First-principles data

With EAM (force field), we obtain for tetragonal Cu2Ag2Ni3 [I4mm] a unit-cell volume (Z = 2) of 187.4 Å³.
Calculations on rock-salt KCl [Fm-3m] with r2SCAN yield a volume of the unit cell of 245.4 Å³ and a number of formula units Z of 4.
With PET-OMat-S (machine-learned potential), we obtain for CaLa2AgAu5 [Amm2] a cell volume V of 438.3 Å³, a number of atoms in the cell of 18 and a volume per atom of 24.35 Å³.
With r²SCAN+rVV10, we obtain for rhombohedral CoMo2As3 [R-3m] a volume of the conventional unit cell (hexagonal axes) of 275.4 Å³ and a number of formula units Z of 3.